## Ba2Ge3Pt4Sb (P-4m2)
r2SCAN results
electrons per atom (filled shells, Ge 4p): 2.9
band centre from the Fermi level (filled shells, Ge 4p): -3.50 eV
electrons per atom (filled shells, Sb 5s): 1.7
band centre from the Fermi level (filled shells, Sb 5s): -9.78 eV
electrons per atom (filled shells, Sb 5p): 3.5
band centre from the Fermi level (filled shells, Sb 5p): -3.71 eV

## CrGeMn2 (F-43m)
r2SCAN results
electrons per atom (filled shells, Mn 3d): 5.6
band centre from the Fermi level (filled shells, Mn 3d): -3.44 eV
electrons per atom (filled shells, Cr 3d): 5.1
band centre from the Fermi level (filled shells, Cr 3d): -2.41 eV
electrons per atom (filled shells, Ge 4s): 1.5
band centre from the Fermi level (filled shells, Ge 4s): -9.80 eV

## MgRhCuGa (Pmmm)
r2SCAN results
electrons per atom (filled shells, Rh 4d): 8.7
band centre from the Fermi level (filled shells, Rh 4d): -2.74 eV
electrons per atom (filled shells, Cu 3d): 9.8
band centre from the Fermi level (filled shells, Cu 3d): -3.53 eV
electrons per atom (filled shells, Ga 4s): 1.2
band centre from the Fermi level (filled shells, Ga 4s): -7.50 eV

## Eu2O2Te (I4/mmm)
r2SCAN results
electrons per atom (filled shells, Eu 5d): 1.3
band centre from the Fermi level (filled shells, Eu 5d): -3.15 eV
electrons per atom (filled shells, Eu 4f): 6.4
band centre from the Fermi level (filled shells, Eu 4f): -0.98 eV
electrons per atom (filled shells, O 2p): 4.7
band centre from the Fermi level (filled shells, O 2p): -3.04 eV